Calculated properties

When Ga₃Ru₂Ca (Cmcm, #63) is calculated with r2SCAN meta-GGA, the volume of the unit cell is 433.1 Å³, the number of formula units Z is 4 and the volume per atom is 18.05 Å³.

We ran r2SCAN meta-GGA on Ir₃Ta₂B₅ (Cmcm, #63) and found that its volume of the unit cell (Z = 4) is 431.6 Å³.

We ran DFT (PBEsol) on LiTaO2 (P63/mmc) and found that its volume of the unit cell is 75.43 Å³ and its number of atoms in the cell is 8.

We ran DFT (PBEsol) on 3R-CuInO₂ and found that its volume of the unit cell (hexagonal axes) is 164.2 Å³, its number of formula units Z is 3 and its volume per atom is 13.69 Å³.